{"compound": "orthorhombic Ba3AlSb3", "space_group": "Cmce, #64", "method": "G0W0 from r²SCAN (with r²SCAN's spin-orbit coupling added)", "calculated G0W0+SOC direct band gap [eV]": 1.08, "calculated difference between the direct and fundamental band gaps (G0W0+SOC) [eV]": 0.00}